monoclinic In₃O₄F (No. 9)
functional: r²SCAN
shortest In–O bond length: 2.04 Å
shortest In–F bond length: 2.16 Å

tetragonal Sc₅Mg₂Ir₂Au (No. 127), 193Ir Mössbauer parameters
functional: r²SCAN
Ir isomer shift relative to Ir metal: 2.91 mm/s

trigonal ordered CdBeS₀.₅Te₁.₅ (No. 156)
functional: SCAN
formation enthalpy: -0.37 eV/atom

tetragonal LiBa₄TaNb₂O₁₂ (No. 139)
functional: GGA-PBEsol
electron effective mass m*: 0.83 m_0

cubic Nb₃In (No. 223), hafnium replacing indium, 1 in 8
functional: GGA-PBEsol
substitution energy E_sub: -0.26 eV

monoclinic MgFeMo₂O₈ (No. 3), double counting: following, bands: pbesol, kelvin: 600
functional: PBEsol+DMFT at 600 K
relative DMFT spectral weight of the magnetic ions at the poorer gap edge (taken as 0 for no gap or a gap set by a wide band): 3 %

cubic Hf₄Fe₇Ge₆ (No. 229)
functional: r²SCAN
density of states at the Fermi level with spin-orbit coupling: 0.45 per eV per atom

MgHgSeS (R3m)
functional: r²SCAN
n (E ⊥ c): 2.632
refractive index for light polarized along the c axis: 2.438

β-TeO₂, tellurium self-interstitial, in the growth that favours it most
functional: r2SCAN+rVV10 with HSE06 band edges
remark: further charges may be stable
defect formation energy of the +4 charge state for E_F at the valence band edge: -2.21 eV
defect formation energy of the +3 charge state for E_F at the valence band edge: -0.73 eV
defect formation energy of the +2 charge state for E_F at the valence band edge: -0.26 eV
defect formation energy of the +1 charge state for E_F at the valence band edge: 2.04 eV
defect formation energy of the 0 charge state for E_F at the valence band edge: 3.90 eV

cubic EuCu (No. 221)
functional: r²SCAN
single-crystal elastic constant C11: 63.7 GPa
single-crystal elastic constant C12: 30.7 GPa
single-crystal elastic constant C44: 23.8 GPa

monoclinic K₂TbDySe₄ (No. 10)
functional: r2SCAN+rVV10
atomic volume: 28.5 A^3/atom

trigonal ordered Mg₀.₅Zn₀.₅PdAl (No. 164)
functional: r²SCAN
ε′(633 nm): -6.9
imaginary part of the dielectric function at 633 nm: 18

tetragonal LaPtAl₂Ge (No. 107)
functional: r²SCAN
ρλ along the worst axis: 24.2 ×10⁻¹⁶ Ω m²

Ca3MgRh (C2/m)
functional: r²SCAN
formation enthalpy: -0.21 eV/atom

orthorhombic CaAuIn₄ (No. 63)
functional: r²SCAN
reflectance at a wavelength of 450 nm: 70 %
reflectance at a wavelength of 550 nm: 68 %
reflectance at a wavelength of 633 nm: 71 %
reflectance at a wavelength of 650 nm: 71 %

a-Sn₁₀.₆In₁₀.₃Ga₉.₅Si₆.₂O₆₃.₄
functional: r2SCAN+rVV10
remark: a learned potential made the glass
harmonic vibrational heat capacity per unit mass at 500 K: 0.508 kJ/(kg K)
harmonic vibrational heat capacity per unit mass at 600 K: 0.528 kJ/(kg K)

cubic HfWMn₄ (No. 216)
functional: r²SCAN
remark: metallic, and in good metals electrons carry most of the heat
bulk modulus divided by modulus of rigidity: 1.28
v_l: 4.62 km/s
shear wave velocity: 2.86 km/s
v_m: 3.15 km/s
Debye temperature (Θ_D): 383 K
minimal lattice thermal conductivity (k_min): 0.96 W m⁻¹ K⁻¹

rhombohedral Y₃Mn₂Sb₃O₁₄ (No. 166)
functional: r2SCAN+U
bulk modulus divided by modulus of rigidity: 1.83
v_l: 7.16 km/s
shear wave velocity: 4.02 km/s
v_m: 4.48 km/s
Debye temperature (Θ_D): 576 K
minimal lattice thermal conductivity (k_min): 1.6 W m⁻¹ K⁻¹

orthorhombic Al₅As₂PSe₃ (No. 25)
functional: r²SCAN
atomic volume: 23.6 A^3/atom

monoclinic ScBi₂SbSe₂Te₄ (No. 6)
functional: rVV10
calculated band gap E_g: 0.48 eV

Ti4W (P21/m), (010) surface, 9.1 Å film
functional: r2SCAN+SOC
density of states N(E) averaged over approximately E_F ± 0.2 eV: 1.414 states/eV per atom

tetragonal Ti₄WNi₃ (No. 123)
functional: HSE
softest optical mode frequency at q = 0 (negative if unstable): 64.51 cm^-1

monoclinic YCuMgSe₃ (No. 11), at 300 K
functional: r²SCAN
frequency below which phonons contribute 50% of κ_L in 100 nm grains: 52 cm^-1
frequency below which phonons contribute 90% of κ_L in 100 nm grains: 152 cm^-1

Li2MgSiSe4 (Pmn21)
functional: r²SCAN
average Bader volume per Li atom: 3.8 Å^3
average Bader volume per Mg atom: 7.1 Å^3
average Bader volume per Si atom: 8.2 Å^3
average Bader volume per Se atom: 41.5 Å^3